a thermal average over PBEsol's bands (fitted to HSE06's) run on BaCeN2 in P63/mmc finished: electrons' conductivity mass on HSE06's bands = 0.545 mₑ